1. ScNi3Cu2 (R3m, #160), slab: large: RPBE (remark: +0.19 eV on another face) RPBE adsorption energy of N -0.49 eV